Calculated properties

When Fe20Be20AlSi19 [P4] is calculated with r2SCAN, the shear modulus μ is 170 GPa and the Young's modulus is 403 GPa.
When BaTa2N4 [Cc, #9] is calculated with r2SCAN, the shear modulus μ is 19.3 GPa, the Young's modulus is 49.3 GPa, the Poisson's ratio is 0.28, the volumetric mass density is 6.80 g/cm³, the bulk modulus (K) is 30.8 GPa and the Ranganathan–Ostoja-Starzewski anisotropy index is 3.2.
When Fe4CoGe2 [R-3m, #166] is calculated with r2SCAN, the shear modulus μ is 63.9 GPa, the Young's modulus is 167 GPa, the Poisson's ratio is 0.30, the volumetric mass density is 8.36 g/cm³, the bulk modulus (K) is 140 GPa and the Ranganathan–Ostoja-Starzewski anisotropy index is 0.49.
In the lab, V2GaC (P63/mmc) shows a density of 6.39 g/cm³ (theoretical density from lattice parameters). We ran r2SCAN on V2GaC [R3m, #160] and found that its shear modulus μ is 133 GPa, its Young's modulus is 324 GPa, its Poisson's ratio is 0.21, its volumetric mass density is 6.49 g/cm³, its bulk modulus (K) is 189 GPa and its Ranganathan–Ostoja-Starzewski anisotropy index is 0.12.
When MnNb3Se6 [P6322, #182] is calculated with r2SCAN, the shear modulus μ is 44.5 GPa, the Young's modulus is 109 GPa, the Poisson's ratio is 0.22, the volumetric mass density is 6.37 g/cm³, the bulk modulus (K) is 61.8 GPa and the Ranganathan–Ostoja-Starzewski anisotropy index is 0.47.
When Ni2IrSn4 [C2/m, #12] is calculated with r2SCAN, the shear modulus μ is 52.9 GPa, the Young's modulus is 139 GPa, the Poisson's ratio is 0.31, the volumetric mass density is 10 g/cm³, the bulk modulus (K) is 124 GPa and the Ranganathan–Ostoja-Starzewski anisotropy index is 0.44.
In experiments on IrP2 (P21/c), the density is 9.32 g/cm³ (300 K). We ran r2SCAN on IrP2 [P21/c, #14] and found that its shear modulus μ is 144 GPa, its Young's modulus is 351 GPa, its Poisson's ratio is 0.22, its volumetric mass density is 9.22 g/cm³, its bulk modulus (K) is 207 GPa and its Ranganathan–Ostoja-Starzewski anisotropy index is 0.40.
When NbPd2Pt [Pmmn, #59] is calculated with r2SCAN, the shear modulus μ is 76.4 GPa, the Young's modulus is 206 GPa, the Poisson's ratio is 0.35, the volumetric mass density is 13.5 g/cm³, the bulk modulus (K) is 228 GPa and the Ranganathan–Ostoja-Starzewski anisotropy index is 0.86.
When In4SbSe3 [I4/mmm, #139] is calculated with r²SCAN+rVV10, the shear modulus μ is 26 GPa and the Young's modulus is 69 GPa.
We ran r2SCAN on BaCrN2 [I-42d, #122] and found that its shear modulus μ is 39 GPa and its Young's modulus is 104 GPa.
We ran r2SCAN on Ti2TaGe2 [P4/mbm, #127] and found that its shear modulus μ is 98 GPa and its Young's modulus is 245 GPa.
In experiments on Ho7PtI12 (R-3), the density is 6.452 g/cm³ (single crystal, 293 K, X-ray density, single-crystal X-ray diffraction). When Ho7PtI12 [R-3] is calculated with r²SCAN+rVV10, the shear modulus μ is 16.5 GPa, the Young's modulus is 40.7 GPa, the Poisson's ratio is 0.23, the volumetric mass density is 6.68 g/cm³, the bulk modulus (K) is 25.4 GPa and the Ranganathan–Ostoja-Starzewski anisotropy index is 0.16.
When MgZr2Pt2 [P4/mbm, #127] is calculated with r2SCAN, the shear modulus μ is 48.2 GPa, the Young's modulus is 130 GPa, the Poisson's ratio is 0.35, the volumetric mass density is 10.2 g/cm³, the bulk modulus (K) is 145 GPa and the Ranganathan–Ostoja-Starzewski anisotropy index is 0.49.
We ran r²SCAN+rVV10 on Ag2Sn2Te3 [P21/c, #14] and found that its shear modulus μ is 10 GPa and its Young's modulus is 29 GPa.
We ran r2SCAN on Y5Cu4Ga [P4/mmm, #123] and found that its shear modulus μ is 36.7 GPa, its Young's modulus is 94.4 GPa, its Poisson's ratio is 0.29, its volumetric mass density is 6.02 g/cm³, its bulk modulus (K) is 73.8 GPa and its Ranganathan–Ostoja-Starzewski anisotropy index is 0.04.
When Li5In4 [P-3m1, #164] is calculated with r2SCAN, the shear modulus μ is 27.5 GPa, the Young's modulus is 66.0 GPa, the Poisson's ratio is 0.20, the volumetric mass density is 4.72 g/cm³, the bulk modulus (K) is 36.4 GPa and the Ranganathan–Ostoja-Starzewski anisotropy index is 2.5.